First-principles data

| Formula | Space group | Functional | Result |
|---|---|---|---|
| cobaltaustinite (CaCo(AsO4)(OH)) | - | r²SCAN+U | Néel temperature 17 K; mean-field ordering temperature 22 K; Curie–Weiss temperature -10 K; magnon bandwidth 5.3 meV; maximum spin-wave velocity 1.9 km s⁻¹; slowest magnon speed 1.3 km s⁻¹ |
| Ac2CuGaO6 | P4/mmm | DFT-r2SCAN | Néel temperature 489 K; mean-field ordering temperature 833 K; Curie–Weiss temperature -636 K; magnon bandwidth 463 meV; maximum spin-wave velocity 180 km s⁻¹; slowest magnon speed 41 km s⁻¹ |
| CuP2O6 | No. 15 | r²SCAN+U | Néel temperature 0.91 K; mean-field ordering temperature 1.9 K; Curie–Weiss temperature -2.2 K; magnon bandwidth 1.1 meV; maximum spin-wave velocity 0.39 km s⁻¹; slowest magnon speed 0.23 km s⁻¹ |
| BaPdIrO6 | No. 149 | DFT-r2SCAN | Néel temperature 79 K; mean-field ordering temperature 100 K; Curie–Weiss temperature 41 K; magnon bandwidth 23 meV; maximum spin-wave velocity 5.1 km s⁻¹ |
| cubic MnZrF6 | - | r²SCAN+U | Néel temperature 2.1 K; mean-field ordering temperature 3.0 K; Curie–Weiss temperature -5.1 K; magnon bandwidth 0.42 meV |
| LiCa2CoH6 | No. 225 | DFT-r2SCAN | Néel temperature 40 K; mean-field ordering temperature 101 K; Curie–Weiss temperature -330 K; magnon bandwidth 40 meV |
| Rb2TcClF5 | I4mm | DFT-r2SCAN | Néel temperature 4.1 K; mean-field ordering temperature 5.4 K; Curie–Weiss temperature -6.1 K; magnon bandwidth 0.98 meV; maximum spin-wave velocity 0.62 km s⁻¹; slowest magnon speed 0.46 km s⁻¹ |
| TiV2O6 | C2/m | r²SCAN+U | Néel temperature 22 K; mean-field ordering temperature 53 K; Curie–Weiss temperature 47 K; magnon bandwidth 58 meV; maximum spin-wave velocity 2.3 km s⁻¹; slowest magnon speed 0.93 km s⁻¹ |